r2SCAN gives Fe3Ca/amorphous ZrO2 (remark: a learned potential made the glass; this method failed a lab check: effective work function on HfO₂) an effective gate work function φm,eff of 3.534 eV.
r2SCAN gives crystalline MoC on amorphous HfSiO4 with 2 O/nm² between them (remark: a learned potential made the glass; this method failed its lab check) an effective gate work function φm,eff of 4.484 eV.
r2SCAN gives BeHf on amorphous ZrO2 (remark: a learned potential made the glass; this method failed a lab check: effective work function on HfO₂) an effective gate work function φm,eff of 3.74 eV.
r2SCAN predicts that crystalline Nb3HfC4/amorphous Al2O3, with 2 interfacial O atoms per nm² (remark: a learned potential made the glass; this method failed its lab check) has an effective gate work function φm,eff of 5.200 eV.